{"compound": "UBi", "space_group": "R-3m", "method": "r²SCAN+rVV10", "Vzz(Bi) [×10²¹ V/m²]": -5.42, "asymmetry parameter η of the Bi EFG tensor": 0.00, "absolute value of eQV_zz/h at the bismuth nucleus [MHz]": 55.3, "highest NQR transition frequency for Bi [MHz]": 9.22}
{"compound": "TeO₂", "space_group": "Fdd2, No. 43", "system": "substitutional F on the O site (F_O), under the most favorable growth conditions for the defect", "method": "r²SCAN with HSE06 band edges", "remark": "further charges may be stable", "formation energy (EF = Eg/2) [eV]": 0.56}
{"compound": "RbZnAs", "space_group": "P6₃/mmc, No. 194", "method": "LDA", "remark": "without LO-TO splitting", "ω_max(Γ) [cm⁻¹]": 248}
{"compound": "Ge3(PO4)F3", "space_group": "P1", "system": "holes", "method": "r²SCAN + spin-orbit coupling", "largest ratio of power factor to scattering time at room temperature [×10¹⁰ W/(m K² s)]": 10, "largest ratio of power factor to scattering time at 600 K [×10¹⁰ W/(m K² s)]": 20, "largest ratio of power factor to scattering time at 900 K [×10¹⁰ W/(m K² s)]": 23}
{"compound": "RaSiF6", "space_group": "F-43m", "method": "r2SCAN", "shear modulus of elasticity [GPa]": 7, "elastic modulus [GPa]": 21}
{"compound": "KZnSF", "space_group": "P6₃mc, No. 186", "method": "r2SCAN", "E(VB) − E(VB−1) [eV]": 0.00}
{"compound": "NaTl₂AlF₆", "space_group": "Fm3̄m, No. 225", "system": "(110) slab, 11.7 Å thick film", "method": "r2SCAN", "surface electron affinity χ [eV]": 2.47}
{"compound": "ZnCrIrO₆", "space_group": "P4₂nm, No. 102", "method": "r2SCAN", "d(log moment)/d(log volume)": 2.34, "bulk modulus of elasticity [GPa]": 205}
{"compound": "LaScS₃", "space_group": "Cmcm, No. 63", "system": "using the LaYS₃ cell parameters", "method": "PBEsol", "remark": "without LO-TO splitting", "ω_max(Γ) [cm⁻¹]": 306}
{"compound": "LiSr₂ScB₄O₁₀", "space_group": "P2₁/c, No. 14", "method": "r²SCAN shifted to the HSE06 gap", "RI (long-wavelength limit)": 1.69, "ion-clamped dielectric constant": 2.86, "n(589 nm)": 1.71, "Δn (long-wavelength limit)": 0.074, "optical birefringence at 589 nm": 0.077, "Abbe value": 64}
{"compound": "MoPt₁₂Cu₃", "space_group": "P4/mmm, No. 123", "method": "r2SCAN", "Mo atomic magnetic moment μ(Mo) [μ_B]": 0.28}
{"compound": "Ca12Al14O33", "space_group": "I-4", "experiment": "Ca12Al14O33 (I-43d): refractive index = 1.608 (at 589 nm); Ca12Al14O33 (cubic, I-43d): refractive index = 1.61 (anhydrous)", "method": "r2SCAN", "refractive index for light polarized perpendicular to the c axis": 1.635, "refractive index nc (E ∥ c)": 1.642}
{"compound": "Sr2Cu3Ga5", "space_group": "P-4m2", "method": "r2SCAN", "PDOS(EF) of strontium 4d orbitals per eV per atom of Sr": 0.36, "PDOS(EF) of copper 3d orbitals per eV per atom of Cu": 0.087, "PDOS(EF) of gallium 4s orbitals per eV per atom of Ga": 0.066, "PDOS(EF) of gallium 4p orbitals per eV per atom of Ga": 0.34}
{"compound": "LiAgCl2", "space_group": "R-3m", "method": "r2SCAN", "high-frequency dielectric constant ε∞ (r2SCAN)": 3.55}
{"compound": "ScTi₂N₃", "space_group": "Immm, No. 71", "system": "(010) slab", "method": "the study of adsorption in HSE06+D4 (starting from r²SCAN's structures)", "H adsorption energy (HSE06+D4) [eV]": 0.16, "Cl adsorption energy (HSE06+D4) [eV]": -2.08, "difference in adsorption energies ΔE_ads(H) − ΔE_ads(Cl) from D4-corrected HSE06 [eV]": 2.24}
{"compound": "CuPtO4", "space_group": "I41md", "method": "r2SCAN", "magnetic moment per atom [μB/atom]": 0.17}
{"compound": "NaMn(CN)3", "space_group": "R-3", "method": "HSE06", "calculated minimum direct energy gap [eV]": 2.15}
{"compound": "C₁₂H₂₈N₆NiO₆", "space_group": "P1̄, No. 2", "method": "r²SCAN+rVV10", "compression modulus [GPa]": 17}
{"compound": "Ag₂BeSiS₄", "space_group": "I4̄, No. 82", "method": "r2SCAN", "stiffness coefficient c16 [GPa]": 0.5}
{"compound": "Na₂IrH₅", "space_group": "Pnma, No. 62", "method": "HSE06", "calculated minimum direct energy gap [eV]": 4.18, "calculated Eg (with SOC) [eV]": 3.74, "calculated Eg^dir (with SOC) [eV]": 3.86}
{"compound": "Al₁₅Si₄", "space_group": "I4̄3d, No. 220", "method": "r2SCAN", "magnetic moment per atom [μB/atom]": 0.00}
{"compound": "RbPbPS4", "space_group": "Pnma", "method": "r²SCAN+rVV10", "avg. Bader vol. (Rb) [Å³]": 28.6, "avg. Bader vol. (Pb) [Å³]": 23.5, "avg. Bader vol. (P) [Å³]": 9.8, "avg. Bader vol. (S) [Å³]": 30.7}
{"compound": "InTe", "space_group": "R3m, No. 160", "system": "substitutional N on the Te site (N_Te), 3a site at (0, 0, 0.28)", "method": "r²SCAN+rVV10 with HSE06 band edges", "number of unpaired electrons in the 0 charge state": 1, "number of unpaired electrons in the -1 charge state": 0.00}
{"compound": "Pbca ZnSb(100) on P-4m2 Ga2AsP(001) [zincblende (100)]", "method": "r²SCAN+rVV10", "work of separation [J/m²]": 0.83, "minimum interfacial distance [angstrom]": 2.37, "interfacial dipole [eV]": 0.41}
{"compound": "Ge₅Te₆", "space_group": "R3̄m, No. 166", "method": "r²SCAN+rVV10", "exfoliation energy per unit area [meV/Å^2]": 22.3, "E_exfol/atom [meV atom⁻¹]": 29, "single-layer electronic density of states at the Fermi energy [per eV per atom]": 0.56, "monolayer work function [eV]": 4.93, "monolayer thickness excluding van der Waals radii [angstrom]": 17.69}
{"compound": "CaAgCl₃", "space_group": "C2/m, No. 12", "method": "r²SCAN+rVV10", "Vzz(Ag) [×10²¹ V/m²]": 9.59, "asymmetry parameter η of the Ag EFG tensor": 0.24, "Vzz(Ca) [×10²¹ V/m²]": 0.90, "asymmetry parameter η of the Ca EFG tensor": 0.56, "absolute value of eQV_zz/h at the calcium nucleus [MHz]": 0.886, "highest NQR transition frequency for Ca [MHz]": 0.184}
{"compound": "Li₄Pu₃SbS₈", "space_group": "R3̄m, No. 166", "method": "r²SCAN shifted to the HSE06 gap", "calculated absorption threshold measured from the band-gap energy [eV]": 0.47, "lowest photon energy with direct absorption coefficient α_dir ≥ 10 μm⁻¹ [eV]": 2.77, "α_direct at λ = 589 nm [per μm]": 0.00, "theoretical maximum power conversion efficiency of a 0.5 μm thick solar cell from direct absorption [%]": 11.4}
{"compound": "amorphous Ge₀.₃₇Ti₀.₃₂Nb₀.₃₁O₂.₁₅₅", "method": "r²SCAN with HSE06's shift", "remark": "a learned potential made the glass", "calculated Eg (Tauc) [eV]": 4.432, "n at 633 nm": 2.014}
{"compound": "Cr₃NiAs₄", "space_group": "P2/m, No. 10", "method": "r2SCAN", "number of electrons in occupied 3d states per Cr atom": 5.0, "chromium 3d band centre (filled states only, Fermi level at zero) [eV]": -2.36, "number of electrons in occupied 3d states per Ni atom": 8.7, "nickel 3d band centre (filled states only, Fermi level at zero) [eV]": -2.68, "number of electrons in occupied 4s states per As atom": 1.6, "arsenic 4s band centre (filled states only, Fermi level at zero) [eV]": -11.41}
{"compound": "SrGaAlTe4", "space_group": "P4/nbm", "method": "r²SCAN + spin-orbit coupling", "remark": "The undoped crystal's own electrons and holes change the coefficient by 10 μV/K or more up to 10¹⁸ per cm³ at 900 K, and the second set's often at heavier doping and lower temperature too. Those values hang on the gap, and on giving electrons and holes the same relaxation time. r2SCAN usually makes a gap too narrow. HSE06 gives these bands a gap of 1.33 eV", "intrinsic a-axis thermopower at 600 K [μV K⁻¹]": -521, "intrinsic a-axis thermopower at 900 K [μV K⁻¹]": -368, "Seebeck coefficient Sc of the undoped material at 600 K [μV K⁻¹]": -313, "Seebeck coefficient Sc of the undoped material at 900 K [μV K⁻¹]": -266}
{"compound": "FrRb(O₂)₂", "space_group": "C2/m, No. 12", "method": "r2SCAN", "onset of opposite-spin states below the top of the valence band [eV]": 0.56, "opposite-spin CBM relative to the overall CBM [eV]": 3.10}
{"compound": "ScAlO₃ perovskite", "space_group": "Pnma, No. 62", "method": "r2SCAN", "O rms displacement ⟨u²⟩^(1/2) per Cartesian component at 0 K [pm]": 5.0, "O rms displacement ⟨u²⟩^(1/2) per Cartesian component at room temperature [pm]": 6.4, "Al rms displacement ⟨u²⟩^(1/2) per Cartesian component at 0 K [pm]": 4.1, "Al rms displacement ⟨u²⟩^(1/2) per Cartesian component at room temperature [pm]": 5.5, "Sc rms displacement ⟨u²⟩^(1/2) per Cartesian component at 0 K [pm]": 4.0, "Sc rms displacement ⟨u²⟩^(1/2) per Cartesian component at room temperature [pm]": 6.1}